According to DFT-r2SCAN, Ca₄AlSn₃ (I4/mcm) has an average interband ε₂ between 800 and 2500 nm of 15.
According to DFT-r2SCAN, Cu₂Au₆Ge (C2/m) has an average interband ε₂ between 800 and 2500 nm of 42.